Computed values

P-3m1 SrMg2Bi2(0001) on P63/mmc WS2(0001) by r²SCAN+rVV10 => work of separation 0.38 J/m², shortest distance across 2.79 Å
Ag$_{2}$BaSnS$_{4}$ (001) (I222) on top of MnF$_{2}$ (110) (P4$_{2}$/mnm) by r²SCAN+rVV10 => work of separation 0.679 J/m², shortest distance across 2.53 Å, interface dipole -0.388 eV
Pb(111) on V2C(110) (ζ-Fe2N structure) by r²SCAN+rVV10 => work of separation 2.20 J/m², work of adhesion (at most twice the metal's surface energy) 0.93 J/m², contact angle 0 degrees, spacing 1.89 Å
CdS (110) (F$\bar{4}$3m) on top of Lu$_{2}$WO$_{6}$ (001) (P2/c) by r²SCAN+rVV10 => work of separation 0.84 J/m², shortest distance across 2.11 Å, interface dipole 0.76 eV
Sn (100) (I4$_{1}$/amd) on top of Zr$_{5}$Te$_{6}$ (10$\bar{1}$1) (P$\bar{3}$m1) by r²SCAN+rVV10 => work of separation 0.874 J/m², shortest distance across 2.95 Å, contact potential -0.0323 eV
Pb-ended PbTiO$_{3}$ (100)/Li (110) interface by r²SCAN+rVV10 (remark: this method failed its lab check) => work of separation 0.99 J/m², work of adhesion (at most twice the metal's surface energy) 0.99 J/m², contact angle 37 degrees
P63mc InN(0001)B on Fm-3m SrF2(111), fit 2 by r²SCAN+rVV10 => work of separation 1.08 J/m², shortest distance across 2.34 Å, interface dipole 1.68 eV
I4/mmm MoSi2(101) on P42/mnm TaO2(100) by r²SCAN+rVV10 => work of separation 1.47 J/m², shortest distance across 1.69 Å, contact potential 0.66 eV
Fm-3m Al(100) on Ia-3 Y2O3(110) by r²SCAN+rVV10 (remark: this method failed a lab check: work of separation) => work of separation 1.23 J/m²
Fm-3m NaF(100) on F-43m TiPtSn(100) by r²SCAN+rVV10 => work of separation 0.363 J/m², shortest distance across 2.39 Å, interface dipole -1.04 eV
HfSe$_{2}$ (0001) (P$\bar{3}$m1) on top of KBr (100) (Fm$\bar{3}$m) by r²SCAN+rVV10 => work of separation 0.21 J/m², shortest distance across 3.68 Å, interface dipole 0.14 eV
NbP (101) (I4$_{1}$md) on top of BeO (11$\bar{2}$0) (P6$_{3}$mc) by r²SCAN+rVV10 (remark: this method failed a lab check: work of separation) => work of separation 0.709 J/m²